DFT results

| compound | symmetry | theory | result |
|---|---|---|---|
| Pd5Ga2Al | Pbam | r²SCAN | E above hull 13 meV atom⁻¹; cohesive energy per atom 4.42 eV per atom; D(E_F) 0.36 per eV per atom; unenhanced Sommerfeld coefficient γ 6.80 mJ/(mol K²); volumetric mass density 10.04 g/cm³ |
| RhAuSn4 | Pbam | r²SCAN | E above hull 90 meV atom⁻¹; cohesive energy per atom 3.81 eV per atom; D(E_F) 0.32 per eV per atom; unenhanced Sommerfeld coefficient γ 4.56 mJ/(mol K²); volumetric mass density 9.59 g/cm³; formation energy per atom including spin-orbit coupling -0.166 eV per atom |
| Pa2AgAl3 | No. 194 | r²SCAN | E above hull 0.0 meV atom⁻¹; cohesive energy per atom 4.67 eV per atom; D(E_F) 0.80 per eV per atom; unenhanced Sommerfeld coefficient γ 11.34 mJ/(mol K²); volumetric mass density 9.06 g/cm³; formation energy per atom including spin-orbit coupling -0.275 eV per atom |
| Ba2Ag3AlGe4 | No. 115 | r²SCAN | E above hull 67 meV atom⁻¹; cohesive energy per atom 3.52 eV per atom; D(E_F) 0.37 per eV per atom; unenhanced Sommerfeld coefficient γ 8.7 mJ/(mol K²); volumetric mass density 6.64 g/cm³ |
| Ce2PuZrN4 | No. 10 | r²SCAN | E above hull 29 meV atom⁻¹; cohesive energy per atom 6.25 eV per atom; D(E_F) 0.59 per eV per atom; unenhanced Sommerfeld coefficient γ 11.12 mJ/(mol K²); volumetric mass density 9.45 g/cm³; formation energy per atom including spin-orbit coupling -1.754 eV per atom |
| HfZr8 | I4/mmm | r²SCAN | E above hull 82 meV atom⁻¹; cohesive energy per atom 5.69 eV per atom; D(E_F) 1.44 per eV per atom; unenhanced Sommerfeld coefficient γ 30.51 mJ/(mol K²); volumetric mass density 7.20 g/cm³; formation energy per atom including spin-orbit coupling 0.070 eV per atom |
| YPd5Ga2 | No. 139 | r²SCAN | E above hull 10 meV atom⁻¹; cohesive energy per atom 4.58 eV per atom; D(E_F) 0.24 per eV per atom; unenhanced Sommerfeld coefficient γ 4.48 mJ/(mol K²); volumetric mass density 9.96 g/cm³ |
| Ca12Pd6Sn | No. 204 | r²SCAN | E above hull 82 meV atom⁻¹; cohesive energy per atom 3.32 eV per atom; D(E_F) 0.37 per eV per atom; unenhanced Sommerfeld coefficient γ 16.7 mJ/(mol K²); volumetric mass density 3.83 g/cm³; formation energy per atom including spin-orbit coupling -0.534 eV per atom |